First-principles data

According to r2SCAN+rVV10, La2SbS (space group R-3m) has a CIE 1976 lightness of 61, an a* coordinate in CIELAB color space of -5, a b* coordinate in CIELAB colour space of -5 and a chroma in the CIE L*a*b* colour space of 7.